{"compound": "O interstitial at the C49-TiSi2(010)/Si(001) interface", "system": "1.69×10¹⁴ per cm²", "method": "HSE06", "remark": "another sort of site lies lower; an idealized interface; the same calculation in r2SCAN failed its lab check", "change in electron barrier height upon doping [eV]": 0.25}